First-principles data

Formula & Space group & Functional & Unit-cell volume [Å³] & Number of atoms in the cell \\
\hline
BaAg$_{2}$S$_{2}$ & P-3m1, no. 164 & SevenNet-l3i5 (machine-learned potential) & 123.5 & 5 \\